Within DFT-r2SCAN, F3O4PSn3 [R3, rhombohedral] (remark: signs depend on the cell's orientation) is found to have a piezoelectric matrix element e11 (stress-charge form) of 0.10 C/m², a piezoelectric matrix element e14 (stress-charge form) of 0.05 C/m², a piezoelectric matrix element e15 (stress-charge form) of -0.95 C/m², a piezoelectric matrix element e22 (stress-charge form) of 0.09 C/m², a piezoelectric matrix element e31 (stress-charge form) of -0.22 C/m² and a piezoelectric matrix element e33 (stress-charge form) of -1.07 C/m².